DFT-r2SCAN predicts that tetragonal Ti10CuSb5 (space group I422) has a reflection dip wavelength λ_dip of 480 nm and a reflectance at the dip minimum of 40 %.